Computed values

## ordered Hf1.5Ti0.5Fe (Amm2, #38)
BLYP results
net magnetization: 0.13 Bohr magnetons per atom

## MgHfMn2 (P4/mmm, #123)
r²SCAN results
remark: the magnetic order is undecided
net magnetization: 0.00 Bohr magnetons per atom

## Mg6Ni5Rh (Cmmm, #65)
r²SCAN results
net magnetization: 0.03 Bohr magnetons per atom

## PuRhPdAu (Pmmm)
r²SCAN results
net magnetization: 0.00 Bohr magnetons per atom